| crystal | symmetry | theory | mass density [g cm⁻³] | decomposition energy ΔE_d (compound minus competing phases) [meV atom⁻¹] | E_coh [eV/atom] | density of states at the Fermi level [per eV per atom] |
|---|---|---|---|---|---|---|
| MoZr₅N₆ | C2/m, No. 12 | DFT-r2SCAN | 7.51 | 65 | 6.90 | 0.40 |